| Crystal | Symmetry | Theory | Remark | Average DOS within approximately ±0.2 eV of the Fermi level [states/eV per atom] |
|---|---|---|---|---|
| rock-salt ZnS | Fm-3m | DFT (LDA) | doubtful | 0.158 |